Computed values

[PET-MAD-S 1.6 (machine-learned potential)] TaHfW4Mo2 (P-4m2): conventional cell volume (Z = 1) = 132.7 Å³
[HSE06] chalcopyrite LiInTe2: conventional cell volume (16 atoms) = 531.0 Å³, volume per atom = 33.19 Å³
[PBEsol] RuRhCo (P3m1): conventional cell volume = 75.49 Å³, number of atoms in the cell = 6
[r2SCAN+rVV10] RbNaTeCl6 (P312): conventional cell volume (Z = 1) = 288.4 Å³, volume per atom = 32.05 Å³
[SOGGA] TiCo4Ge3 (I4/mmm): conventional cell volume = 188.5 Å³, number of atoms in the cell = 16, volume per atom = 11.78 Å³
[PBE] LiBH4 (I-4): conventional cell volume (Z = 2) = 104.3 Å³
[SevenNet-l3i5 (machine-learned potential)] LiNbCl6 (R-3): conventional cell volume (hexagonal axes, Z = 3) = 623.1 Å³
[PBEsol] MgSnF6 (Fm-3m): conventional cell volume (Z = 4) = 493.6 Å³
[r²SCAN] Y2Be7S (R32): conventional cell volume (hexagonal axes, Z = 3) = 416.1 Å³, volume per atom = 13.87 Å³
[r2SCAN+U+rVV10] Rb2NaNiBr6 (R-3m): conventional cell volume (hexagonal axes) = 896.4 Å³, number of atoms in the cell = 30
[r²SCAN] Ca2NI (P63/mmc): conventional cell volume (8 atoms) = 181.9 Å³
[r2SCAN+rVV10] Cs2AcTe2 (R-3m): conventional cell volume (hexagonal axes) = 847.2 Å³, number of atoms in the cell = 15